formula & space group & method & result \\
\hline
ilmenite-type CaSnO$_3$ & - & DFT (LDA) & unit cell volume (hexagonal axes) 388.7 Å³; number of atoms in the cell 30 \\
AgMnCdAlO$_4$ & I$\bar{4}$, tetragonal & DFT (r2SCAN) & unit cell volume 216.9 Å³; number of atoms in the cell 16 \\
Mn$_2$AlSi$_2$ & C2/m, monoclinic & DFT (r2SCAN) & cell volume 143.9 Å³; number of formula units Z 2; volume per atom 14.39 Å³ \\
Eu$_3$MgSe$_2$Te$_2$ & R3m, rhombohedral & PET-OMat-S (machine-learned potential) & volume of the unit cell (hexagonal axes) 716.8 Å³; number of formula units Z 3 \\
NaRhAs & P4/nmm, tetragonal & DFT (r2SCAN) & unit-cell volume (Z = 2) 113.6 Å³ \\
beta-NiMn & - & DFT (r2SCAN) & unit-cell volume (2 atoms) 24.94 Å³ \\
Ca2ReTcO6 & P-1 & DFT (r2SCAN) & unit cell volume (Z = 4) 465.6 Å³ \\
Ti3TaC3 & Cmcm & HSEsol & unit cell volume 315.1 Å³; number of atoms in the cell 28; volume per atom 11.25 Å³ \\
Mg$_2$CdZnO$_4$ & P$\bar{4}$m2, tetragonal & MACE-MPA-0 (machine-learned potential) & volume of the unit cell 106.3 Å³; number of formula units Z 1; volume per atom 13.29 Å³ \\
ZnHfN$_2$ & P3m1, trigonal & DFT (r2SCAN) & volume of the conventional unit cell 48.20 Å³; number of formula units Z 1 \\
Ga$_8$S$_8$TeSe$_3$ & Pmm2, orthorhombic & hybrid DFT (HSE06) & volume of the unit cell 509.0 Å³; number of atoms in the cell 20 \\
La$_2$BiO$_3$Br$_3$ & C2/m, monoclinic & DFT (r2SCAN) & unit-cell volume 805.0 Å³; number of atoms in the cell 36 \\
ThSiO & Cmcm, orthorhombic & DFT (r2SCAN) & conventional cell volume (12 atoms) 216.7 Å³; volume per atom 18.06 Å³ \\
ZnHgSTe & P3m1, trigonal & Stillinger-Weber (force field) & conventional cell volume (4 atoms) 106.5 Å³ \\
K$_3$Gd(BO$_3$)$_2$ & Pnma, orthorhombic & DFT (r2SCAN) & cell volume V 705.6 Å³; number of atoms in the cell 48; volume per atom 14.70 Å³ \\
perovskite KMgF$_3$ & - & B3LYP & unit cell volume (5 atoms) 65.05 Å³ \\